DFT results

formula & space group & system & theory & r²SCAN-calculated harmonic lattice heat capacity C_v at 298 K [J/(mol K)] & expt. \\
\hline
HfTi2N2 & Immm & - & r²SCAN, harmonic, at constant volume & 95.0 & - \\
barium thorate (BaThO3) & R3c & - & r²SCAN+rVV10, harmonic, at constant volume & 109.5 & - \\
calcium orthotellurate (Ca3TeO6) & Ia-3 & - & r²SCAN, harmonic, at constant volume & 193 & - \\
pyroxene-type BiGaO3 & - & - & r²SCAN, harmonic, at constant volume & 99.5 & - \\
Sr3BN3 & P4/mmm & - & r²SCAN, harmonic, at constant volume & 139.3 & - \\
lithium borocarbide (LiBC) & P63/mmc & - & r²SCAN, harmonic, at constant volume & 39.0 & - \\
ordered Sc1.5In0.5N & P63/mmc & element: In, at: M & r²SCAN, harmonic, at constant volume & 61.5 & - \\
Sc2CoCuSn2 & P3m1 & - & r²SCAN, harmonic, at constant volume & 141.6 & - \\
Sc2C & P-3m1 & - & r²SCAN, harmonic, at constant volume & 62.1 & - \\
CsAg3Hg2SnAs4Te2Se10 & C2 & element: Cs & r²SCAN+rVV10, harmonic, at constant volume & 552 & - \\
TiVN & P4/nmm & - & r²SCAN, harmonic, at constant volume & 57.6 & - \\
NaAu5 & P6/mmm & - & r²SCAN, harmonic, at constant volume & 146.4 & - \\
La7Ag8IrO16 & R-3m & - & r²SCAN, harmonic, at constant volume & 685 & - \\
Ti6ON2 & P-31m & - & r²SCAN, harmonic, at constant volume & 178.2 & - \\
AlB2-type DyGa2 & - & element: Ga & r²SCAN, harmonic, at constant volume & 71.4 & - \\
In4GeSb2Te & I-42m & - & r²SCAN+rVV10, harmonic, at constant volume & 192.8 & - \\
Fe4Pt & I4/m & - & r²SCAN, harmonic, at constant volume & 114.5 & - \\
Pt3AuBi8 & R-3 & - & r²SCAN, harmonic, at constant volume & 294 & - \\
sodalite-type tetracalcium trialuminate (Ca4Al6O13) & - & - & r²SCAN, harmonic, at constant volume & 398 & - \\
Mg3TeO6 & R3 & - & r²SCAN, harmonic, at constant volume & 179 & - \\
CoMn3N4 & C2/m & - & r²SCAN, harmonic, at constant volume & 161.6 & - \\
zinc-blende indium phosphide (InP) & - & - & r²SCAN+rVV10, harmonic, at constant volume & 45.0 & heat capacity = 45.44 J/(mol K) (cubic) \\
Zr4FeN2 & Cmcm & - & r²SCAN, harmonic, at constant volume & 150.5 & - \\
rock-salt tin arsenide (SnAs) & - & - & r²SCAN, harmonic, at constant volume & 48.6 & - \\
RhSbO4 & I41md & - & r²SCAN, harmonic, at constant volume & 106.8 & - \\
ZnCrN2 & Pna21 & - & r²SCAN, harmonic, at constant volume & 74.4 & - \\
BaPd2In & Pmmn & - & r²SCAN, harmonic, at constant volume & 97.2 & - \\
Li2SrB14 & P4/mbm & - & r²SCAN, harmonic, at constant volume & 231 & - \\
langasite-type BNGS (Ba3Ga3NbSi2O14) & - & - & r²SCAN, harmonic, at constant volume & 423 & - \\
SrZrGeO5 & C2/c & element: Sr & r²SCAN, harmonic, at constant volume & 152.8 & - \\
LaV3O9 & P21/m & - & r²SCAN+rVV10, harmonic, at constant volume & 234 & - \\
Nd2Te3O12 & P-3m1 & - & r²SCAN, harmonic, at constant volume & 314 & - \\